DFT results

At the r²SCAN+rVV10 level, K3MoOHS4 [Pmn21] shows a total magnetic moment per formula unit of 0.00 μB.
At the PBEsol level, Ti6Mo2Al3Co [Cmmm] shows a total magnetic moment of 0.43 μB/formula unit.
At the PBE level, LiMn6P4 [R-3m] (remark: another spin order may be lower) shows a net moment of 10.99 μB/formula unit.
According to r2SCAN, PaCo4B [P6/mmm, hexagonal] (remark: the magnetic order is undecided) has a magnetic moment of 2.42 μB/formula unit.
According to WC, Co2Pt2PdNi [C2/m, monoclinic] (remark: another spin order may be lower) has a magnetic moment per formula unit of 5.60 μB.
At the r2SCAN level, Nb5As2Se2 [C2/m, monoclinic] shows a net moment per formula unit of 0.00 μB.
At the PBE level, VF2 [P42/mnm] (remark: other calculations of this phase find no net moment) shows a magnetic moment per formula unit of 3.0 μB.
According to PBEsol, Eu2CuAu3Ge4 [C222, orthorhombic] (remark: another spin order may be lower) has a net magnetic moment per formula unit of 13.61 μB.
At the HSE06+D3 level, CdGa2SnAs4 [I-42m, tetragonal] shows a net moment of 0.00 μB per formula unit.
According to r2SCAN, SrMn4S8 [R-3m] has a total spin moment per formula unit of 4.8 μB.
According to r2SCAN, LaZnSn2 [P4/nmm] has a magnetic moment per formula unit of 0.00 μB.
At the r2SCAN level, Ti3Si2 [P4/mbm, tetragonal] shows a magnetic moment per formula unit of 0.00 μB.
At the r2SCAN level, Be15CrO16 [Cm, monoclinic] (remark: the magnetic order is undecided) shows a net moment of 4.00 μB/formula unit.
At the r²SCAN+U level, Li5Cr3(PO4)4 [P1, triclinic] shows a net magnetic moment per formula unit of 3.00 μB.
According to r2SCAN, HfSn2O6 [Pnnm, orthorhombic] has a total spin moment of 0.00 μB per formula unit.
At the r2SCAN level, AlMn [P4/mmm, tetragonal] (remark: not the ground state; doubtful: it relaxed to a cell whose proportions differ from the given one's by over 8%) shows a net magnetic moment per formula unit of 0.00 μB.